Ti3Co on amorphous SiO2 by r2SCAN with HSE06 band edges (remark: a learned potential made the glass; doubtful) => Schottky barrier height for holes 5.57 eV
Pt3Sb on amorphous ZrO2 by r2SCAN with HSE06 band edges (remark: a learned potential made the glass; doubtful) => Schottky barrier height for holes 3.152 eV
a-HfSiO4 with a crystalline IrNi overlayer by r2SCAN with HSE06 band edges (remark: a learned potential made the glass; doubtful) => Schottky barrier height for holes 3.668 eV
a-Al2O3 with an Ir3Sc overlayer by r2SCAN with HSE06 band edges (remark: a learned potential made the glass; doubtful) => Schottky barrier height for holes 4.16 eV
a-Al2O3 with an In3W overlayer by r2SCAN with HSE06 band edges (remark: a learned potential made the glass; doubtful) => Schottky barrier height for holes 4.328 eV
amorphous Al0.7Be0.3O1.35 on 4H-SiC by r2SCAN with hybrid band edges (remark: a learned potential made the glass) => valence-band offset ΔEv (barrier for holes) 3.117 eV
amorphous La0.8Si0.2O1.37N0.15 on 4H-SiC by r2SCAN with hybrid band edges (remark: a learned potential made the glass) => valence-band offset ΔEv (barrier for holes) 0.768 eV
PrHg(100) contact on cubic CsPbBr3(100), coincidence cell 2 by r2SCAN+rVV10 with HSE06 band edges (remark: this method failed a lab check: a barrier's change between two metals on one substrate; 4f levels left out) => Schottky barrier height for holes 1.69 eV